According to HSE, Na2LiRhO4 [P2/m] has a computed band gap of 2.08 eV. At the HSE level, a random alloy of Ni0.875Ge0.125O [Fm-3m] shows a computed band gap of 2.25 eV. According to r2SCAN+U+rVV10, cesium cobalt chloride (Cs3Co2Cl8) [R-3m, No. 166] has a computed band gap of 0.00 eV. At the HSE level, the Ti-Co-Ni-Al compound Ti2Co3NiAl10 [Amm2, No. 38] (+1.6% uniaxial strain along [010]) shows a computed band gap of 0.00 eV. At the HSE level, a random alloy of Sc2S1.5Se1.5 [Fddd, No. 70] shows a computed band gap of 1.65 eV. According to r2SCAN+rVV10, Ga2O2(SeO3) [P-1, No. 2] has a computed band gap of 3.97 eV. According to r2SCAN+rVV10, SnGe7Te8 [R3m, No. 160] has a computed band gap of 0.37 eV. According to HSE, Cs5AuO2(CO3) [Pmm2, No. 25] has a computed band gap of 2.26 eV. At the TASK level, Na2LaSbS4 [P2/m] shows a computed band gap of 2.17 eV. According to r2SCAN+rVV10, potassium lanthanum protactinium sulfide (K3La3PaS8) [R-3m, No. 166] has a computed band gap of 0.56 eV. In the lab, Zn3InGaO6 (amorphous) shows an optical gap of 2.95 eV (298 K, nominal target composition, film Zn content differs, Tauc plot). At the HSE level, zinc indium gallium oxide (Zn3InGaO6) [R3m, No. 160] shows a computed band gap of 2.80 eV. At the HSE level, Mg5S3SeTe [Imm2, No. 44] (at 2 GPa) shows a computed band gap of 2.64 eV.